{"formula": "cubic LiScNiSi", "sg": "#216", "xc": "LDA", "unit-cell volume [Å³]": 199.9, "number of formula units Z": 4, "volume per atom [Å³]": 12.49}
{"formula": "tetragonal CaSc2Sn2", "sg": "#99", "xc": "PBEsol", "unit cell volume [Å³]": 169.6, "number of atoms in the cell": 5}
{"formula": "tetragonal LuHO", "sg": "#129", "xc": "r²SCAN+rVV10", "cell volume (Z = 2) [Å³]": 72.42}
{"formula": "tetragonal LuNbO4", "sg": "#115", "xc": "PBEsol", "unit cell volume (6 atoms) [Å³]": 66.22}